Computed values

compound; symmetry; system; method; DMFT refractive index n in the long-wavelength limit
monoclinic MnPtO4; No. 13; double counting: following, bands: pbesol, kelvin: 600, wavelength: 633; PBEsol+DMFT at 600 K with no U on the anions, paramagnetic, at long wavelengths; 3.45